Compound	Space group	Theory	Remark	E_f [eV per atom]
Cs2KSb	P63/mmc	r²SCAN+rVV10	-	-0.57
Ca2GeO4	P2_1/c, No. 14	r2SCAN meta-GGA	-	-2.76
Hf2Zr4Ga3C3	C2/c, No. 15	r2SCAN meta-GGA	-	-0.84
Ta3W2Ru	Cmm2	MACE-MPA-0 (machine-learned potential)	-	-0.09
Tl3AsSe3	R3m	HSE06 hybrid DFT	-	-0.35
Ag2PdO3	P6_3cm, No. 185	r2SCAN meta-GGA	-	-0.32
LaHfRh	P4/nmm, No. 129	r2SCAN meta-GGA	-	-0.64
InAl4N2P3	R3m, No. 160	optPBE-vdW	-	-0.60
Ag3In3Ga8	Immm, No. 71	r2SCAN meta-GGA	-	0.04
La3Pt2Sn7	Cmmm, No. 65	r2SCAN meta-GGA	-	-0.80
Cd2(SeO4)(OH)2	C2/c, No. 15	r2SCAN meta-GGA	-	-1.10
Ca3Ni4As4	Immm	r2SCAN meta-GGA	-	-0.77
LaZnAsN	R3m, No. 160	MACE-MPA-0 (machine-learned potential)	doubtful: it relaxed to a cell whose proportions differ from the given one's by over 8%	-0.75
ZnB12O14(OH)10	P2_1/c, No. 14	MS2	-	-1.95
Li2AgAsS4	I-42m	HSE06 hybrid DFT	-	-0.67
BaPdP	P2_13, No. 198	r2SCAN meta-GGA	-	-1.11
K2ZrH6	P-62m, No. 189	MS2	-	-0.44
Fe2CoGaN	P4/mmm, No. 123	r2SCAN meta-GGA	-	-0.08
NaScGe2Cl8	P-1	r²SCAN+rVV10	-	-1.64
Bi4As2Se3	P-3m1, No. 164	r²SCAN+rVV10	-	-0.23
Cu18Sc17InO36	P-3m1, No. 164	r²SCANh	-	-2.56
SrCaAg2Au2Si4	C222, No. 21	MACE-MPA-0 (machine-learned potential)	-	-0.40
KBS4O14	Cc, No. 9	r2SCAN meta-GGA	-	-1.54
CaMn2P2	P-3m1, No. 164	r2SCAN meta-GGA	doubtful	-0.79